Simulation summary

trigonal ZnSb2O6 in P-31m by DFT (r2SCAN) => electron effective mass 0.26 m0